Calculated properties

At the PET-OMat-S (machine-learned potential) level, orthorhombic ZrGe2C3 (space group Imm2, orthorhombic) shows a wavenumber of the lowest-lying optical phonon at the Brillouin zone centre (negative if imaginary) of 125.4 1/cm. At the r2SCAN level, a neutral Al vacancy in GaAlAsP (space group R3m) (Al-rich) shows a formation energy of the unrelaxed defect of 4.87 eV and a change in total magnetic moment of 2.8 μ_B.